Simulation summary

hexagonal Hf₅Si₃(0001) surface (P6₃/mcm, hexagonal), top layer Hf₃Si₃, then 2 Hf
functional: r²SCAN
work function: 4.15 eV

MgSn2Bi2 (Cmc21), (010) surface
functional: r2SCAN+rVV10
work function: 3.96 eV